First-principles data

[HSE06+SOC] CaB6 (space group Pm-3m): undoped carriers of each sign (300 K) = 1.2e+16 per cm³, undoped carriers of each sign (600 K) = 1.3e+18 per cm³, undoped carriers of each sign (900 K) = 7.9e+18 per cm³
[DFT (r2SCAN)] monoclinic Ir2SrSb2 (space group C2/m, No. 12): field gradient Vzz (Sr) = -6.58 ×10²¹ V/m², field gradient's asymmetry (Sr) = 0.38, quadrupole coupling size (Sr) = 48.6 MHz, highest NQR line (Sr) = 8.00 MHz, field gradient Vzz (Sb) = 20.5 ×10²¹ V/m², field gradient's asymmetry (Sb) = 0.04
[DFT (r2SCAN)] melilite-type ZnBa2Ge2OS6(201) surface, top layer S, then S, S and Ge: surface energy = 0.5 J/m²
[HSE06+SOC] hexagonal NaPO3NH3 (space group P6_3, No. 173), p-type conduction (remark: The holes are so heavy that they may hop rather than move in bands, which the calculation assumes): Seebeck coefficient at 300 K (doping 1e+18 per cm³) = 786 μV/K, Seebeck coefficient at 300 K (doping 1e+19 per cm³) = 588 μV/K, Seebeck coefficient at 300 K (doping 1e+20 per cm³) = 390 μV/K, Seebeck coefficient at 300 K (doping 1e+21 per cm³) = 193 μV/K
[DFT (r2SCAN)] monoclinic SnRuCe (space group C2/m, No. 12): states at the Fermi level = 0.60 per eV per atom
[DFT (r2SCAN)] Y2(CN2)3 (space group R-3c): density = 2.77 g/cm³, energy above competing phases = 7 meV/atom, cohesive energy = 6.37 eV/atom
[DFT (PBEsol)] Cu2HgSiS2TeSe (space group P1): calculated smallest direct gap = 0.154 eV
[DFT (r2SCAN)] monoclinic V3TlO8 (space group P2_1/m, No. 11): mean electron mass = 3.00 electron masses